Simulation summary

HfFeNiSi2 [I-4m2], (100) surface, 5.5 Å film
functional: PBEsol+DMFT
electronic heat capacity coefficient γ: 22.415 mJ/(mol K²)

NbPt2Co [P4/mmm, no. 123]
functional: PBEsol+DMFT
electronic heat capacity coefficient γ: 3.220 mJ/(mol K²)

ScRh3B2 [P6/mmm, no. 191]
functional: PBEsol+DMFT
electronic heat capacity coefficient γ: 5.928 mJ/(mol K²)

Y3FeGa5 [P-62m, no. 189]
functional: PBEsol+DMFT
electronic heat capacity coefficient γ: 44.829 mJ/(mol K²)

Ca2LuCo7P3 [I-4m2]
functional: PBEsol+DMFT
electronic heat capacity coefficient γ: 72.81 mJ/(mol K²)

TiNi7 [P-6m2, no. 187]
functional: PBEsol+DMFT
electronic heat capacity coefficient γ: 65.432 mJ/(mol K²)

TiAl2 [Cmcm]
functional: PBEsol+DMFT
electronic heat capacity coefficient γ: 6.432 mJ/(mol K²)

V3Ru2Fe2 [R-3m, no. 166]
functional: PBEsol+DMFT
electronic heat capacity coefficient γ: 52.241 mJ/(mol K²)

PdGe4 [Ccce, no. 68]
functional: PBEsol+DMFT
electronic heat capacity coefficient γ: 3.220 mJ/(mol K²)

CoGeSi [P21/m]
functional: PBEsol+DMFT
electronic heat capacity coefficient γ: 2.289 mJ/(mol K²)

MnCoSi4 [P4/mmm, no. 123]
functional: PBEsol+DMFT
electronic heat capacity coefficient γ: 11.016 mJ/(mol K²)

Ru3CoNi2(010) surface [Cm, no. 8], 5.2 Å thick film
functional: PBEsol+DMFT
electronic heat capacity coefficient γ: 48.840 mJ/(mol K²)